DFT results

GGA-PBE run on hexagonal Li3Ca2Ni (P63/mmc, hexagonal) finished: conventional cell volume (Z = 2) = 262.2 Å³, volume per atom = 21.85 Å³
MACE-MPA-0 (machine-learned potential) run on monoclinic Ca2ZnSb2 (C2/m, monoclinic) finished: cell volume V = 554.3 Å³, number of formula units Z = 4, volume per atom = 27.71 Å³
r²SCAN run on rhombohedral In2GaAlP4 (R3m, rhombohedral) finished: unit cell volume (hexagonal axes) = 551.6 Å³, number of formula units Z = 3
HSE06+D3 run on Al(NH3)2Br3 (C2/m) finished: volume of the unit cell (Z = 2) = 329.0 Å³
PBE+D3 run on hexagonal Be (P63/mmc, hexagonal) finished: conventional cell volume (2 atoms) = 15.14 Å³, volume per atom = 7.572 Å³
GGA-PBEsol run on tetragonal SrRhIrGe2 (I-4m2, tetragonal) finished: cell volume = 186.8 Å³, number of formula units Z = 2
r²SCAN+D4 run on tetragonal AgCu2PS4 (I-42m, tetragonal) finished: unit-cell volume (16 atoms) = 290.5 Å³, volume per atom = 18.16 Å³
GGA-PBEsol run on orthorhombic Fe4Pt3Mn (Pmmm, orthorhombic) finished: unit cell volume = 104.9 Å³, number of formula units Z = 1, volume per atom = 13.12 Å³
r²SCAN0 run on monoclinic CrS finished: unit cell volume = 140.7 Å³, number of atoms in the cell = 8
r²SCAN run on orthorhombic Na2AuBi (Cmcm, orthorhombic) finished: cell volume V (16 atoms) = 427.8 Å³, volume per atom = 26.74 Å³
GGA-PBEsol run on orthorhombic ordered Sn0.25Si0.75 (Fmm2, orthorhombic) finished: volume of the conventional unit cell (16 atoms) = 392.0 Å³
GGA-PBEsol run on rhombohedral MgAg4As2 (R-3m, rhombohedral) finished: unit-cell volume (hexagonal axes, Z = 3) = 371.8 Å³, volume per atom = 17.70 Å³
SevenNet-0 (machine-learned potential) run on tetragonal V4Mo3Fe (P4/mmm, tetragonal) finished: conventional cell volume = 111.2 Å³, number of formula units Z = 1, volume per atom = 13.90 Å³
r²SCAN run on Hf3Ni2Zn (P4/mmm) finished: cell volume = 97.99 Å³, number of atoms in the cell = 6, volume per atom = 16.33 Å³
GGA-PBEsol run on ZrSc2Ti3Sn3 (Amm2) finished: unit cell volume (18 atoms) = 369.3 Å³, volume per atom = 20.52 Å³
r²SCAN run on YFe9Al2 (P4/mbm) finished: volume of the unit cell (24 atoms) = 333.4 Å³